Calculated properties

PdSBrCl [P-1] by an independent-particle absorption spectrum (r²SCAN+rVV10, shifted to HSE06's gap) → theoretical maximum solar cell efficiency for a film 50 nm thick 7.9 %, birefringence at a wavelength of 589 nm 0.662, real refractive index (589 nm) 2.85, calculated energy of the absorption threshold above the fundamental gap 0.16 eV